Compound	Space group	System	Functional	net spin moment [μB/atom]
tetragonal triuranium silicide	-	-	BLYP	0.00
tetragonal Sc₃Mg	P4/mmm	-	DFT (r2SCAN)	0.51
orthorhombic CaFeIr	Imma	-	DFT (r2SCAN)	0.00
monoclinic Ni₂FeGe	P2₁/m	-	DFT (r2SCAN)	0.00
TiAg	P-3m1	-	DFT (r2SCAN)	0.00
orthorhombic TlLaSiO₄	P2₁2₁2₁	-	DFT (r2SCAN)	0.00
tetragonal Cs₂CrClBr₅	I4mm	(001)-plane biaxial strain: +2.4%, cell clamped out of plane	hybrid DFT (HSE06)	0.22
rhombohedral SrMo(BO₃)₂	R3̄	-	r2SCAN+U	0.20